Simulation summary

Within r²SCAN+rVV10, C₁₄H₃₄CuN₄O₁₈S₂ in P1̄ is found to have a magnetic moment of 0.0 μB/atom.